[r2SCAN meta-GGA] Hf4NiN2 [Cmcm]: magnitude of e²qQ/h at the N site = 0.159 MHz, highest nuclear quadrupole resonance frequency of nitrogen = 0.158 MHz
[r2SCAN meta-GGA] CaMgIn [P4/nmm]: magnitude of e²qQ/h at the Mg site = 2.70 MHz, highest nuclear quadrupole resonance frequency of magnesium = 0.809 MHz, electric field gradient Vzz at In = -5.95 ×10²¹ V/m², quadrupole asymmetry parameter for indium = 0.00, magnitude of e²qQ/h at the In site = 111 MHz, highest nuclear quadrupole resonance frequency of indium = 18.5 MHz
[r2SCAN+rVV10] NaHgBrF2 [P21/m]: magnitude of e²qQ/h at the Br site = 289 MHz, highest nuclear quadrupole resonance frequency of bromine = 145 MHz
[r2SCAN meta-GGA] Ba6Ge2N [P21/c]: magnitude of e²qQ/h at the N site = 0.243 MHz, highest nuclear quadrupole resonance frequency of nitrogen = 0.235 MHz
[r2SCAN meta-GGA] BaZnSbF7 [P21/c]: magnitude of e²qQ/h at the Zn site = 19.4 MHz, highest nuclear quadrupole resonance frequency of zinc = 5.75 MHz, electric field gradient Vzz at Sb = -22.5 ×10²¹ V/m², quadrupole asymmetry parameter for antimony = 0.24, magnitude of e²qQ/h at the Sb site = 296 MHz, highest nuclear quadrupole resonance frequency of antimony = 87.7 MHz
[r2SCAN+rVV10] RbGdCuTe3 [Cmcm]: magnitude of e²qQ/h at the Gd site = 93.5 MHz, highest nuclear quadrupole resonance frequency of gadolinium = 48.1 MHz, electric field gradient Vzz at Cu = -1.53 ×10²¹ V/m², quadrupole asymmetry parameter for copper = 0.21, magnitude of e²qQ/h at the Cu site = 8.14 MHz, highest nuclear quadrupole resonance frequency of copper = 4.10 MHz
[r2SCAN meta-GGA] Ca2Ni3CuSi4 [P-4m2]: magnitude of e²qQ/h at the Cu site = 7.14 MHz, highest nuclear quadrupole resonance frequency of copper = 3.57 MHz
[r2SCAN meta-GGA] Ba(ClO3)2 [Fdd2]: magnitude of e²qQ/h at the Cl site = 57.0 MHz, highest nuclear quadrupole resonance frequency of chlorine = 28.5 MHz
[r2SCAN meta-GGA] YRhInGa4 [P4/mmm]: magnitude of e²qQ/h at the In site = 118 MHz, highest nuclear quadrupole resonance frequency of indium = 19.6 MHz, electric field gradient Vzz at Ga = 13.4 ×10²¹ V/m², quadrupole asymmetry parameter for gallium = 0.36, magnitude of e²qQ/h at the Ga site = 55.3 MHz, highest nuclear quadrupole resonance frequency of gallium = 28.3 MHz
[r2SCAN meta-GGA] Nb3Zn3N [Fd-3m]: magnitude of e²qQ/h at the N site = 0.055 MHz, highest nuclear quadrupole resonance frequency of nitrogen = 0.041 MHz
[r2SCAN meta-GGA] Ca2Mn2C3 [C2/m]: magnitude of e²qQ/h at the Mn site = 41.5 MHz, highest nuclear quadrupole resonance frequency of manganese = 11.5 MHz
[r2SCAN+U+rVV10] KCuRhBr6 [C2]: magnitude of e²qQ/h at the Cu site = 83.3 MHz, highest nuclear quadrupole resonance frequency of copper = 41.7 MHz, electric field gradient Vzz at Rh = -2.11 ×10²¹ V/m², quadrupole asymmetry parameter for rhodium = 0.92
[r2SCAN meta-GGA] Ba2SrSi6O12N2 [P-3]: magnitude of e²qQ/h at the Sr site = 78.1 MHz, highest nuclear quadrupole resonance frequency of strontium = 13.0 MHz, electric field gradient Vzz at Si = -3.63 ×10²¹ V/m², quadrupole asymmetry parameter for silicon = 0.59, electric field gradient Vzz at N = -3.14 ×10²¹ V/m², quadrupole asymmetry parameter for nitrogen = 0.00
[r2SCAN+U] CsCaUBr6 [P-31c]: magnitude of e²qQ/h at the Ca site = 0.110 MHz, highest nuclear quadrupole resonance frequency of calcium = 0.023 MHz, electric field gradient Vzz at Br = -6.79 ×10²¹ V/m², quadrupole asymmetry parameter for bromine = 0.48, magnitude of e²qQ/h at the Br site = 50.7 MHz, highest nuclear quadrupole resonance frequency of bromine = 26.3 MHz
[r2SCAN meta-GGA] ScZrSb [I4/mmm]: magnitude of e²qQ/h at the Zr site = 9.64 MHz, highest nuclear quadrupole resonance frequency of zirconium = 2.83 MHz, electric field gradient Vzz at Sb = -0.46 ×10²¹ V/m², quadrupole asymmetry parameter for antimony = 0.00, magnitude of e²qQ/h at the Sb site = 6.10 MHz, highest nuclear quadrupole resonance frequency of antimony = 1.83 MHz
[r2SCAN meta-GGA] Hf2TiAs3 [P-3m1]: magnitude of e²qQ/h at the Ti site = 6.05 MHz, highest nuclear quadrupole resonance frequency of titanium = 1.20 MHz
[r2SCAN meta-GGA] CsRbTiO3 [C2/c]: magnitude of e²qQ/h at the Rb site = 21.8 MHz, highest nuclear quadrupole resonance frequency of rubidium = 11.6 MHz, electric field gradient Vzz at Ti = 3.21 ×10²¹ V/m², quadrupole asymmetry parameter for titanium = 0.21, magnitude of e²qQ/h at the Ti site = 19.2 MHz, highest nuclear quadrupole resonance frequency of titanium = 4.09 MHz
[r2SCAN+rVV10] KLi2AcAs2 [P-3m1]: magnitude of e²qQ/h at the Li site = 0.297 MHz, highest nuclear quadrupole resonance frequency of lithium = 0.148 MHz, electric field gradient Vzz at Ac = -0.17 ×10²¹ V/m², quadrupole asymmetry parameter for actinium = 0.00, electric field gradient Vzz at As = 2.63 ×10²¹ V/m², quadrupole asymmetry parameter for arsenic = 0.00
[r2SCAN meta-GGA] Sr2ScPd4Sb3 [P-4m2]: magnitude of e²qQ/h at the Sc site = 12.9 MHz, highest nuclear quadrupole resonance frequency of scandium = 2.76 MHz
[r2SCAN meta-GGA] Sc2Mg2Fe [I4/mmm]: magnitude of e²qQ/h at the Mg site = 1.38 MHz, highest nuclear quadrupole resonance frequency of magnesium = 0.414 MHz, electric field gradient Vzz at Fe = 1.21 ×10²¹ V/m², quadrupole asymmetry parameter for iron = 0.00
[r2SCAN+rVV10] Rb2MgHf2Se6 [C2/m]: magnitude of e²qQ/h at the Mg site = 0.671 MHz, highest nuclear quadrupole resonance frequency of magnesium = 0.195 MHz, electric field gradient Vzz at Hf = -1.68 ×10²¹ V/m², quadrupole asymmetry parameter for hafnium = 0.35, magnitude of e²qQ/h at the Hf site = 137 MHz, highest nuclear quadrupole resonance frequency of hafnium = 29.0 MHz
[r2SCAN meta-GGA] La2MgRh5B2 [P4/mbm]: magnitude of e²qQ/h at the Mg site = 1.86 MHz, highest nuclear quadrupole resonance frequency of magnesium = 0.557 MHz, electric field gradient Vzz at B = 0.42 ×10²¹ V/m², quadrupole asymmetry parameter for boron = 0.56, magnitude of e²qQ/h at the B site = 0.408 MHz, highest nuclear quadrupole resonance frequency of boron = 0.214 MHz
[r2SCAN meta-GGA] CuZnSeS [R3m]: magnitude of e²qQ/h at the Zn site = 2.55 MHz, highest nuclear quadrupole resonance frequency of zinc = 0.766 MHz, electric field gradient Vzz at Se = 2.41 ×10²¹ V/m², quadrupole asymmetry parameter for selenium = 0.00, electric field gradient Vzz at S = -0.53 ×10²¹ V/m², quadrupole asymmetry parameter for sulfur = 0.00
[r2SCAN+U] MgNiTiO(PO4)2 [Pnma]: magnitude of e²qQ/h at the Ni site = 2.18 MHz, highest nuclear quadrupole resonance frequency of nickel = 1.25 MHz, electric field gradient Vzz at Ti = -3.50 ×10²¹ V/m², quadrupole asymmetry parameter for titanium = 0.38, magnitude of e²qQ/h at the Ti site = 20.9 MHz, highest nuclear quadrupole resonance frequency of titanium = 4.42 MHz
[r2SCAN meta-GGA] HfZr2NiPd3As4 [Pm]: magnitude of e²qQ/h at the Ni site = 16.7 MHz, highest nuclear quadrupole resonance frequency of nickel = 8.43 MHz
[r2SCAN+rVV10] C15H18INO [P-1]: magnitude of e²qQ/h at the N site = 4.18 MHz, highest nuclear quadrupole resonance frequency of nitrogen = 3.27 MHz, electric field gradient Vzz at I = 109 ×10²¹ V/m², quadrupole asymmetry parameter for iodine = 0.09, magnitude of e²qQ/h at the I site = 1818 MHz, highest nuclear quadrupole resonance frequency of iodine = 545 MHz
[r2SCAN meta-GGA] Ca5AlTi3NbSi5O25 [P-1]: magnitude of e²qQ/h at the Nb site = 179 MHz, highest nuclear quadrupole resonance frequency of niobium = 29.8 MHz
[r2SCAN meta-GGA] La2MgGa [P4/mmm]: magnitude of e²qQ/h at the Mg site = 1.95 MHz, highest nuclear quadrupole resonance frequency of magnesium = 0.586 MHz, electric field gradient Vzz at Ga = 0.89 ×10²¹ V/m², quadrupole asymmetry parameter for gallium = 0.00, magnitude of e²qQ/h at the Ga site = 3.69 MHz, highest nuclear quadrupole resonance frequency of gallium = 1.85 MHz
[r2SCAN meta-GGA] TiMnSb [Pnma]: magnitude of e²qQ/h at the Mn site = 15.5 MHz, highest nuclear quadrupole resonance frequency of manganese = 4.33 MHz, electric field gradient Vzz at Sb = 6.68 ×10²¹ V/m², quadrupole asymmetry parameter for antimony = 0.27, magnitude of e²qQ/h at the Sb site = 87.7 MHz, highest nuclear quadrupole resonance frequency of antimony = 25.9 MHz
[r2SCAN meta-GGA] Hf2Ru5ZnB2 [P4/mbm]: magnitude of e²qQ/h at the Zn site = 3.23 MHz, highest nuclear quadrupole resonance frequency of zinc = 0.968 MHz, electric field gradient Vzz at B = 0.21 ×10²¹ V/m², quadrupole asymmetry parameter for boron = 0.18, magnitude of e²qQ/h at the B site = 0.203 MHz, highest nuclear quadrupole resonance frequency of boron = 0.102 MHz
[r2SCAN+rVV10] HgZn2In2Cl6 [P-1]: magnitude of e²qQ/h at the In site = 91.1 MHz, highest nuclear quadrupole resonance frequency of indium = 14.3 MHz
[r2SCAN meta-GGA] Zr4Ir7Ga6 [Im-3m]: magnitude of e²qQ/h at the Ga site = 11.2 MHz, highest nuclear quadrupole resonance frequency of gallium = 5.61 MHz